First-principles data

[r2SCAN meta-GGA] Sc2IrAgGa4 (No. 38): DOS at EF = 0.39 per eV per atom
[r2SCAN meta-GGA] Ca3AgAu3 (No. 44): DOS at EF = 0.43 per eV per atom
[r2SCAN meta-GGA] BiNiSe (Pmn21): DOS at EF = 0.48 per eV per atom
[r2SCAN meta-GGA] Zr2FeIn (No. 123): DOS at EF = 0.42 per eV per atom
[r2SCAN+rVV10] InSbTe2 (R3m): DOS at EF = 0.048 per eV per atom
[r2SCAN meta-GGA] Hf3N (No. 182): DOS at EF = 0.24 per eV per atom
[r2SCAN+rVV10] Sc4ZrSb5 (No. 71): DOS at EF = 0.25 per eV per atom
[r2SCAN meta-GGA] ScRuAuZn (No. 47): DOS at EF = 0.22 per eV per atom
[r2SCAN meta-GGA] LaMg2Pt4Al (No. 166): DOS at EF = 0.40 per eV per atom
[r2SCAN meta-GGA] Pt6AgIn8 (No. 148): DOS at EF = 0.30 per eV per atom
[r2SCAN meta-GGA] Hf3Ni8Ga (No. 160): DOS at EF = 0.64 per eV per atom
[r2SCAN meta-GGA] Hf3FePt12 (No. 123): DOS at EF = 0.29 per eV per atom
[r2SCAN meta-GGA] Sr2Ag7In (P-4m2): DOS at EF = 0.36 per eV per atom
[r2SCAN meta-GGA] Sr2CuHfS5 (Cmc21): DOS at EF = 0.33 per eV per atom
[r2SCAN meta-GGA] Y8RhAu2 (C2/m): DOS at EF = 0.64 per eV per atom
[r2SCAN+rVV10] Y6Sb2PTe3 (C2/m): DOS at EF = 0.32 per eV per atom
[r2SCAN meta-GGA] Sr2Pd3Cu (P63/mmc): DOS at EF = 0.36 per eV per atom
[r2SCAN+rVV10] KSn2I6 (C2/m): DOS at EF = 0.13 per eV per atom
[r2SCAN meta-GGA] Rb4IrO6 (R-3c): DOS at EF = 0.26 per eV per atom
[r2SCAN meta-GGA] Ag2Zn8Ga (No. 12): DOS at EF = 0.26 per eV per atom
[r2SCAN meta-GGA] TaNbC2 (No. 160): DOS at EF = 0.065 per eV per atom
[r2SCAN+rVV10] La2ScSb2 (P4/mbm): DOS at EF = 0.86 per eV per atom
[r2SCAN meta-GGA] Pd6InTe2 (No. 189): DOS at EF = 0.38 per eV per atom
[r2SCAN meta-GGA] Au4Ga3Sn3 (No. 156): DOS at EF = 0.33 per eV per atom
[r2SCAN meta-GGA] SrCa2Ag2 (No. 139): DOS at EF = 0.62 per eV per atom
[r2SCAN meta-GGA] VRu (No. 51): DOS at EF = 0.44 per eV per atom
[r2SCAN+rVV10] GaSnS3 (P21): DOS at EF = 0.20 per eV per atom
[r2SCAN meta-GGA] SrCa12Ag6 (No. 204): DOS at EF = 0.63 per eV per atom
[r2SCAN meta-GGA] UCuGe (No. 187): DOS at EF = 0.74 per eV per atom
[r2SCAN meta-GGA] CaAu2Ga4 (No. 62): DOS at EF = 0.30 per eV per atom
[r2SCAN+rVV10] Nb2VSe6 (No. 2): DOS at EF = 0.24 per eV per atom
[r2SCAN meta-GGA] La5Sn2O12 (No. 12): DOS at EF = 0.52 per eV per atom